Calculated properties

WSTe, nanosheet, bilayer, 0° twist, S atop Te by LDA → adhesion energy between the two layers 0.169 J/m^2